Calculated properties

Co2Sc2O3Se2 (space group Immm) by the RPA on the spins' coupling (on r²SCAN+U's orbitals) -> E_AFM − E_FM (RPA) -50 meV per magnetic atom